Ni3Sn4 with cobalt occupying 3 out of 9 nickel sites and indium occupying 5 out of 12 tin sites was studied in r²SCAN, where its volume change on forming from the elements equals -10.4 %, its heat of formation equals -0.140 eV/atom and its energy above competing phases equals 0.029 eV/atom.